Task: estimate the r2SCAN result for amorphous Ca70Mg30 (remark: a learned potential made the glass; not converged).
Answer: absolute Seebeck coefficient at 300 K 5.7 μV/K